Compound; Symmetry; Method; Result
Mn3Zn2Ge5; P212121; r²SCAN; "conventional cell volume (Z = 4) 629.6 Å³; volume per atom 15.74 Å³"
EuCdSb2; I4/mmm; r2SCAN+rVV10; "conventional cell volume 440.6 Å³; number of atoms in the cell 16"
Cu2ZnGeSe4; I-4; r2SCAN+rVV10; conventional cell volume (16 atoms) 343.4 Å³
SnSi3; Imm2; r²SCAN; "conventional cell volume 374.2 Å³; number of formula units Z 4"
K2CuMnCl6; P4/mnc; r2SCAN+U+rVV10; "conventional cell volume 466.6 Å³; number of atoms in the cell 20; volume per atom 23.33 Å³"
Hf4CN3; Pm-3m; PET-OMAD-S (machine-learned potential); conventional cell volume (8 atoms) 92.55 Å³
CaNb2O6; P-31m; MACE-MPA-0 (machine-learned potential); "conventional cell volume 125.4 Å³; number of atoms in the cell 9"
CoAl; R-3m; GGA-PBE; conventional cell volume (hexagonal axes, Z = 6) 155.6 Å³
Pd6SnTe2; I4mm; r²SCAN; conventional cell volume (Z = 2) 341.8 Å³
B2 RhIn; -; GGA-PBE; conventional cell volume (Z = 1) 33.92 Å³
UNi4Sn; F-43m; OFR2; conventional cell volume (24 atoms) 334.5 Å³
Zr2CN; Pmmn; r2SCAN+SOC; conventional cell volume (8 atoms) 100.6 Å³